Calculated properties

r2SCAN+rVV10 gives Y4ZnTe3 (space group Cmmm) a reflectance (450 nm) of 27 %, a reflectance (550 nm) of 28 %, a reflectance (633 nm) of 34 % and a reflectance (650 nm) of 35 %.